Simulation summary

tetragonal Fe2PtPd in P4/mmm by DFT-PBEsol → unit cell volume 53.14 Å³, number of atoms in the cell 4
orthorhombic TaRuAl in Cmcm by r²SCAN+SOC → cell volume V 188.2 Å³, number of atoms in the cell 12
Sc2HfN in C2/m by DFT-r2SCAN → cell volume 285.8 Å³, number of formula units Z 4, volume per atom 17.86 Å³
rhombohedral HfWC2 in R-3m by PW91 → volume of the conventional unit cell (hexagonal axes) 136.5 Å³, number of atoms in the cell 12
ScGa3O6 in P-3m1 by DFT-PBEsol → unit cell volume (Z = 1) 106.2 Å³, volume per atom 10.62 Å³
HfTi2N3 in I4/mmm by DFT-PBEsol → cell volume (Z = 2) 121.7 Å³
tetragonal Ti2NbRu3 in P4/mmm by PET-OMAD-S (machine-learned potential) → conventional cell volume (6 atoms) 87.29 Å³
monoclinic HfO2 in P21/c by RPBE → cell volume V (12 atoms) 145.2 Å³, volume per atom 12.10 Å³
tetragonal MgCdSn2Sb4 in I-4 by r²SCAN+rVV10 → unit cell volume 549.3 Å³, number of formula units Z 2
monoclinic C5H7NO5S in P2_1/c by r²SCAN+rVV10 → conventional cell volume 700.0 Å³, number of formula units Z 4
Sc3InN4 in I4/mmm by SevenNet-0+D3(BJ) (machine-learned potential) → conventional cell volume 184.9 Å³, number of formula units Z 2
hexagonal ZrAu2Al in P6_3/mmc by EAM (force field) → unit cell volume 161.8 Å³, number of atoms in the cell 8
rhombohedral Mn2ZnC in R3m by MACE-MPA-0 (machine-learned potential) → volume of the unit cell (hexagonal axes) 131.5 Å³, number of formula units Z 3
trigonal Tl4Ge8S3 in P-3m1 by r²SCAN+rVV10 → conventional cell volume 365.1 Å³, number of formula units Z 1
monoclinic Ca2ZnO3 in C2/m by rigid-ion Morse (force field) → unit-cell volume (Z = 4) 290.9 Å³
Sc3ZnC in Cmcm by PET-MAD-S 1.6 (machine-learned potential) → unit cell volume (Z = 4) 357.4 Å³
orthorhombic La2BiInO7 in Imma by DFT-r2SCAN → cell volume 651.2 Å³, number of atoms in the cell 44, volume per atom 14.80 Å³
triclinic MoAs14O24 in P1 by DFT-HSE06 → cell volume V (39 atoms) 760.5 Å³
orthorhombic La3Au2N in Cmcm by DFT-PBEsol → unit-cell volume 603.1 Å³, number of formula units Z 4
tetragonal K5AgO2S in P4/mmm by DFT-r2SCAN → unit-cell volume (9 atoms) 248.4 Å³, volume per atom 27.60 Å³
monoclinic Ti4AlBi in C2/m by DFT-r2SCAN → cell volume (12 atoms) 215.3 Å³
monoclinic Sc2Zr3Fe2 in C2/m by DFT-r2SCAN → unit cell volume 278.0 Å³, number of formula units Z 2
beta-ZnC2O4 by DFT-r2SCAN → cell volume 145.3 Å³, number of formula units Z 2
monoclinic Be5CdO6 in Cm by DFT (LDA) → cell volume V (Z = 2) 193.7 Å³, volume per atom 8.070 Å³